First-principles data

orthorhombic trizirconium tetranitride, point defect P_N, 4c (0.36, 0.25, 0.48) by hybrid DFT (HSE06) -> charge-state transition level (2+/0) referenced to the VBM 0.44 eV, charge-state transition level (2+/0) under the CBM 1.54 eV
SnNiFe (space group Cmcm) by DFT (r2SCAN) -> net spin moment 0.00 μB per atom
Mg2HfZrRh2Ga2 (space group Fmm2) by r2SCAN+rVV10 (remark: doubtful: it includes the strain energy of another functional's geometry) -> formation energy -0.55 eV atom⁻¹
Ir3Sn2Ge (space group P-62m) by DFT (r2SCAN) -> net spin moment 0.00 μB per atom
cubic potassium hexachlorotellurate(IV), (311) slab, terminated by Cl (out of KCl₃), with KCl₂ (out of KCl₃) and Te beneath, from the bulk band edges by r2SCAN+rVV10 -> surface electron affinity 3.99 eV
Al₂SrH₂ (space group P-3m1) by r2SCAN + spin-orbit coupling (remark: The undoped crystal's own electrons and holes change the coefficient by 10 μV/K or more up to 10²⁰ per cm³ at 300 K, up to 10²⁰ at 600 K and up to 10²⁰ at 900 K, and the second set's often at heavier doping and lower temperature too. Those values, of which some even have their sign reversed, hang on the overlap, and on giving electrons and holes the same relaxation time. r2SCAN can close a real gap. HSE06 gives these bands no gap) -> Seebeck coefficient S (undoped, DOS scattering, 300 K) -7 uV/K, Seebeck coefficient S (undoped, DOS scattering, 600 K) -4 uV/K, Seebeck coefficient S (undoped, DOS scattering, 900 K) -6 uV/K
PtNiSr (space group P6₃/mmc) by DFT (r2SCAN) -> distance between the nearest nickel and platinum atoms 2.39 Å, distance between the nearest strontium and nickel atoms 3.24 Å
CaCuAs (space group I41md), (110) surface, 4.3 Å film by r2SCAN+D3(BJ)-ATM+SOC (remark: doubtful: it includes the strain energy of another functional's geometry) -> specific surface energy 1.04 J/m²